| crystal | symmetry | case | functional | remark | result |
|---|---|---|---|---|---|
| C15 GdFe₂ | Fd-3m | - | r2SCAN meta-GGA | - | Vzz(Gd) 0.00 ×10²¹ V/m²; Vzz(Fe) -6.24 ×10²¹ V/m²; electric field gradient asymmetry η at the iron nucleus 0.00 |
| CaFe₃ZnAl | P2/m | - | r2SCAN meta-GGA | - | mean first-shell distance ⟨R⟩ for the Fe site 2.723 angstrom |
| Fr3(B12H12)At | R-3m | - | r2SCAN meta-GGA | - | computed Eg (direct) 4.29 eV; computed E_gap with SO coupling 3.58 eV; computed min. direct gap (incl. SOC) 3.58 eV |
| LaOI | P4/nmm | temp. 600 K | r²SCAN+rVV10 | - | lattice thermal conductivity (kL) 2.8 W/m·K; kL (no isotope scattering) 2.8 W/m·K; lattice thermal conductivity including grain-boundary scattering (100 nm grains) 2.3 W/m·K; lattice component of thermal diffusivity 1.8 mm²/s; heat capacity at constant volume (Cv) 1.54 MJ/(m³ K); anharmonic phonon line width in % of frequency (heat-capacity-weighted average) 3.5 |
| ZnTlAsSe | R3m | - | MVS | - | computed bandgap 0.70 eV |
| Y4Cu3Zn | Pmmm | - | r2SCAN meta-GGA | - | heat of formation -0.26 eV per atom |
| ZnBe₃Se₄ | Amm2 | - | HSE06 with spin-orbit coupling where it matters, at 300 K | - | density of states effective mass of holes calculated with the HSE06 hybrid functional 0.56 m_e |
| Li2TlReBr8 | P-1 | - | r²SCAN+rVV10 shifted to the HSE06 gap | - | refractive index n for 589 nm light polarised at 3° to the c axis 0.97; refractive index at 589 nm in a direction 27° from the b axis 2.32; refractive index n at 29° from [100] (λ = 589 nm) 2.78 |
| CsNaSeF₆ | P312 | +2% (0001) biaxial strain | r2SCAN meta-GGA | - | lattice parameter a 5.880 angstrom; lattice constant c 6.192 angstrom; mass density 3.125 g/cm3; nearest-neighbor distance averaged over all atoms 2.112 angstrom; smallest first-neighbour distance of cesium 3.014 angstrom; maximum first-shell Cs–neighbour separation r_max 3.014 angstrom |
| Ni₈RuSe₈ | Fm-3m | - | r2SCAN meta-GGA | metallic, and in good metals electrons carry most of the heat | Pugh's ratio B/G 2.23; speed of sound (longitudinal) 5.12 km/s; speed of sound (transverse waves) 2.71 km/s; average speed of sound 3.03 km/s; TD 353 K; minimum lattice contribution to the thermal conductivity 0.90 W/m·K |
| La₂Ni₄GeP₃ | P4mm | - | r2SCAN meta-GGA | - | bulk modulus K 107 GPa |
| cadmium telluride (110)/barium antimonate (10-11) | - | - | r²SCAN+rVV10 | - | work of separation (WoS) 0.37 J/m²; smallest cross-interface atomic separation 2.24 angstrom; dipole-induced potential shift at the interface 0.08 eV |
| KLiCdS2 | C2/m | - | r²SCAN+rVV10 | - | heat of formation -1.25 eV per atom |
| K3Zn2F7 | I4/mmm | Ba on K's site, site 2a at 0 0 0 | r²SCAN with HSE06 band edges | further charges may be stable | unpaired-electron count n_unp at a net charge of +1 0.00; unpaired-electron count n_unp at a net charge of 0 1 |
| TiTeS | P3m1 | - | r²SCAN+rVV10 | - | exfoliation energy per unit area 20.6 meV Å⁻²; E_exf 77 meV atom⁻¹; monolayer density of states at the Fermi level 0.31 per eV per atom; vacuum level difference between the two sides of the monolayer 0.33 eV; monolayer thickness t (top to bottom atomic plane) 3.07 angstrom |
| C18H20Cd2N10O12 | P-1 | - | r²SCAN+rVV10 | - | distance between the nearest oxygen and hydrogen atoms 0.97 angstrom; distance between the nearest carbon and hydrogen atoms 1.08 angstrom; distance between the nearest carbon and oxygen atoms 1.24 angstrom; distance between the nearest carbon and nitrogen atoms 1.32 angstrom; distance between the nearest cadmium and nitrogen atoms 2.30 angstrom |
| potassium telluride (111)/dicalcium silicide (100) | - | - | r²SCAN+rVV10 | - | work of separation (WoS) 0.60 J/m²; smallest cross-interface atomic separation 3.17 angstrom; dipole-induced potential shift at the interface -1.06 eV |
| Ba₂LaO₃ | Immm | - | r2SCAN meta-GGA | - | ρph(300 K) along the best-conducting direction (r2SCAN, SOC-corrected where applicable) 29.83 μΩ·cm |
| hexagonal La(OH)3 | P63/m | - | r2SCAN meta-GGA | - | density of states effective mass for electrons 0.63 m_e; Nc at 300 K 1.3e+19 cm^-3; energy distance from the lowest conduction band to the next 1.13 eV; hole mass 1.3 m_e; hole density-of-states effective mass 1.4 m_e; hole effective density of states (Nv) at 300 K 4.3e+19 cm^-3 |
| Mo2Pt | C2/m | - | r2SCAN meta-GGA | - | absorption cross section per particle volume (C_abs/V) for a small sphere immersed in water, 400 to 700 nm 8.2 μm²/μm³; absorption cross section per particle volume (C_abs/V) for a small sphere immersed in water, 700 to 1350 nm 2.8 μm²/μm³ |
| ZnMnFe4O8 | F-43m | - | r²SCAN+U | - | Pugh's ratio B/G 2.56; speed of sound (longitudinal) 7.28 km/s; speed of sound (transverse waves) 3.69 km/s; average speed of sound 4.13 km/s; TD 554 K; minimum lattice contribution to the thermal conductivity 1.7 W/m·K |
| molybdenum disilicide contact on silicon(110), with segregated Pd | - | - | r2SCAN meta-GGA | - | interfacial energy 1.31 J/m² |
| CuScOSe | P4/nmm | mobile electrons | r²SCAN + SOC | The undoped crystal's own electrons and holes change the coefficient by 10 μV/K or more up to 10¹⁸ per cm³ at 900 K, and the second set's often at heavier doping and lower temperature too. Those values hang on the gap, and on giving electrons and holes the same relaxation time. r2SCAN usually makes a gap too narrow | thermoelectric power at 900 K and a carrier density of 1e+18 cm⁻³ -790 μV/K; thermoelectric power at 900 K and a carrier density of 1e+19 cm⁻³ -608 μV/K; thermoelectric power at 900 K and a carrier density of 1e+20 cm⁻³ -410 μV/K; thermoelectric power at 900 K and a carrier density of 1e+21 cm⁻³ -212 μV/K |
| Cu2AuInS4 | I-42m | - | r2SCAN meta-GGA | - | phonon free energy Fph(50 K) 33 meV atom⁻¹; phonon free energy Fph(100 K) 27 meV atom⁻¹; phonon free energy Fph(200 K) 6 meV atom⁻¹; phonon free energy Fph(298 K) -26 meV atom⁻¹; phonon free energy Fph(600 K) -166 meV atom⁻¹; phonon free energy Fph(1000 K) -410 meV atom⁻¹ |
| Hf₅ZrS₈ | Pm | - | r2SCAN meta-GGA | - | cell volume per atom 19.0 Å³ per atom |
| Cu₃SnF₈ | C222 | - | r²SCAN+U | - | spin polarization of the current -100 % |
| Ti3AuN | Pm-3m | +3% biaxial strain in the (001) plane | DFT-LDA | doubtful | E(ε) − E(0) 27.43 meV atom⁻¹; average in-plane stress (tensile positive) 10.63 GPa |
| Zr3GaN | Cmcm | - | r2SCAN meta-GGA | - | bulk modulus K 153 GPa |
| Cr₄ZnGeC₂ | P-6m2 | - | r2SCAN meta-GGA | - | elastic modulus c11 243 GPa; elastic modulus c12 90.6 GPa; elastic modulus c13 48.6 GPa; elastic modulus c33 219 GPa; elastic modulus c44 72.6 GPa |
| 4H-SiC | P6₃mc | As_C (site 2 of 2), substitution level 1/36 | DFT-LDA | doubtful: it includes the strain energy of another functional's geometry | substitutional energy 4.03 eV |
| Heusler Co₂VSn | - | - | r2SCAN meta-GGA | - | E_hull 0.0 meV atom⁻¹; cohesive energy 4.43 eV per atom; mass density 8.95 g/cm3; DFT+SOC formation energy -0.079 eV per atom |
| Hf₃Pd₁₂Zn | P4/mmm | - | r2SCAN meta-GGA | - | distance between the nearest hafnium and palladium atoms 2.74 angstrom; shortest Pd–Pd distance 2.77 angstrom; distance between the nearest palladium and zinc atoms 2.77 angstrom |